First-principles data

Q: What does HSE06 with spin-orbit coupling give for rhombohedral germanium monoselenide?
A: The excess of the least direct gap over the band gap by HSE06 with spin-orbit coupling is 0.02 eV and the narrowing of HSE06's band gap by spin-orbit coupling is 0.02 eV.

Q: What does HSE06 with spin-orbit coupling give for rhombohedral YSbBr₆ in R3?
A: The excess of the least direct gap over the band gap by HSE06 with spin-orbit coupling is 0.05 eV and the narrowing of HSE06's band gap by spin-orbit coupling is 0.30 eV.

Q: What does HSE06 with spin-orbit coupling give for orthorhombic palladium platinum sulfide (PdPtS₂) in Pmmm?
A: The excess of the least direct gap over the band gap by HSE06 with spin-orbit coupling is 0.12 eV and the narrowing of HSE06's band gap by spin-orbit coupling is 0.03 eV.

Task: estimate the HSE06 with spin-orbit coupling result for Rb2BiH in Cmcm.
Answer: excess of the least direct gap over the band gap by HSE06 with spin-orbit coupling 0.02 eV and narrowing of HSE06's band gap by spin-orbit coupling 0.32 eV

Q: What does HSE06 with spin-orbit coupling give for cubic MoSI in F4̄3m?
A: The excess of the least direct gap over the band gap by HSE06 with spin-orbit coupling is 0.18 eV and the narrowing of HSE06's band gap by spin-orbit coupling is 0.05 eV.

Q: What does HSE06 with spin-orbit coupling give for MgZrS2 in P63/mmc?
A: The excess of the least direct gap over the band gap by HSE06 with spin-orbit coupling is 0.74 eV and the narrowing of HSE06's band gap by spin-orbit coupling is 0.03 eV.

Task: estimate the HSE06 with spin-orbit coupling result for tetragonal rubidium hexaiodopalladate in I4/mmm.
Answer: excess of the least direct gap over the band gap by HSE06 with spin-orbit coupling 0.44 eV and narrowing of HSE06's band gap by spin-orbit coupling 0.20 eV

Task: estimate the HSE06 with spin-orbit coupling result for tetragonal sodium lutetium antimonide (Na₃LuSb₂) in I4̄2d.
Answer: excess of the least direct gap over the band gap by HSE06 with spin-orbit coupling 0.31 eV and narrowing of HSE06's band gap by spin-orbit coupling 0.10 eV

Task: estimate the HSE06 with spin-orbit coupling result for Ag3PS4 in I-42m.
Answer: excess of the least direct gap over the band gap by HSE06 with spin-orbit coupling 0.31 eV and narrowing of HSE06's band gap by spin-orbit coupling 0.03 eV